{"compound": "BiGe2Te4", "space_group": "C2/m", "method": "r²SCAN+rVV10", "total magnetic moment [μB/formula unit]": 0.00}
{"compound": "NbMoCo6", "space_group": "P4/mmm", "method": "SOGGA", "remark": "another spin order may be lower", "total magnetic moment [μB per formula unit]": 3.4}
{"compound": "K2Te3", "space_group": "Pnma", "method": "DFT-r2SCAN", "magnetic moment [μB/formula unit]": 0.00}
{"compound": "LiFe5O8", "space_group": "F-43m", "method": "r²SCAN+U", "net magnetic moment [μB/formula unit]": 15.00}
{"compound": "NaCu7P16", "space_group": "P1", "method": "DFT-r2SCAN", "total magnetic moment [μB per formula unit]": 0.00}
{"compound": "CaFeS2O8", "space_group": "C2/m", "method": "DFT-PBEsol", "remark": "other calculations of this phase find no net moment", "net moment per formula unit [μB]": 4.00}
{"compound": "Cs2O", "space_group": "Pnnm", "method": "r²SCAN+rVV10", "total spin moment [μB/formula unit]": 0.00}
{"compound": "KMn2N2", "space_group": "I4/mmm", "method": "DFT-r2SCAN", "remark": "the magnetic order is undecided", "total spin moment [μB per formula unit]": 0.00}
{"compound": "Pd3Sb", "space_group": "Cmcm", "method": "DFT-r2SCAN", "net moment [μB/formula unit]": 0.00}
{"compound": "Ba2Al2Te5", "space_group": "C2/c", "method": "DFT-r2SCAN", "magnetic moment [μB per formula unit]": 0.00}
{"compound": "K2Na2NpS4", "space_group": "C2/m", "method": "r²SCAN+rVV10", "magnetic moment [μB per formula unit]": 0.00}
{"compound": "Y4Bi3As", "space_group": "P4/nmm", "method": "DFT-r2SCAN", "total magnetic moment [μB per formula unit]": 0.00}
{"compound": "Zn4BeS5", "space_group": "I-4", "method": "DFT-HSE06", "total magnetic moment [μB/formula unit]": 0.00}
{"compound": "YAuO3", "space_group": "Pbcm", "method": "DFT-r2SCAN", "net moment [μB/formula unit]": 0.00}
{"compound": "CsY(SO3)2", "space_group": "Pa-3", "method": "DFT-r2SCAN", "total magnetic moment [μB per formula unit]": 0.00}
{"compound": "Li3BiZn2O6", "space_group": "P3112", "method": "r²SCAN+rVV10", "total spin moment [μB/formula unit]": 0.00}
{"compound": "NbMn2Al", "space_group": "Fm-3m", "method": "AM05", "net magnetic moment [μB/formula unit]": 1.98}
{"compound": "Ti3GeO", "space_group": "Pm-3m", "method": "DFT-HSE06", "remark": "doubtful; another spin order may be lower", "magnetic moment per formula unit [μB]": 4.00}
{"compound": "SrCa3S4", "space_group": "Pm-3m", "method": "HSEsol", "net moment [μB/formula unit]": 0.00}
{"compound": "CuGaSi2As4", "space_group": "I-42m", "method": "r²SCAN+rVV10", "magnetic moment [μB/formula unit]": 0.00}
{"compound": "RbK2LiGe2Si2", "space_group": "Pmmn", "method": "DFT-r2SCAN", "magnetic moment [μB per formula unit]": 0.00}
{"compound": "Rb2PbF6", "space_group": "P6_3mc", "method": "DFT-r2SCAN", "magnetic moment per formula unit [μB]": 0.00}
{"compound": "HfNi6Zn", "space_group": "P-6m2", "method": "HISS", "remark": "another spin order may be lower", "magnetic moment [μB/formula unit]": 1.80}
{"compound": "AlSnO3", "space_group": "P-31m", "method": "DFT-r2SCAN", "magnetic moment [μB/formula unit]": 0.00}